First-principles data

- Hf2Ag (space group I4/mmm, No. 139): LDA unit-cell volume (Z = 2) 115.6 Å³
- Ce5Mn2B6 (space group R-3m, No. 166): r2SCAN unit-cell volume (hexagonal axes) 622.8 Å³, number of atoms in the cell 39, volume per atom 15.97 Å³
- ordered Ba0.5Sr0.5TiO3 (space group R3m, No. 160): PBE+U unit cell volume (hexagonal axes, 30 atoms) 383.5 Å³
- ordered WS1.5Se0.5 (space group Pmm2, No. 25): PET-OMAD-S+D3(BJ) (machine-learned potential) volume of the conventional unit cell (12 atoms) 205.7 Å³
- C2H6N4Se2 (space group P2_1/c, No. 14): rVV10 conventional cell volume 319.0 Å³, number of formula units Z 2
- K2CuI (space group Cmcm, No. 63): B3LYP volume of the unit cell (Z = 4) 699.0 Å³
- MoTc3Rh2Si6 (space group P3, No. 143): r2SCAN unit cell volume 323.3 Å³, number of atoms in the cell 24
- NaBi3S5 (space group C2/m, No. 12): PBE volume of the conventional unit cell (36 atoms) 946.8 Å³, volume per atom 26.30 Å³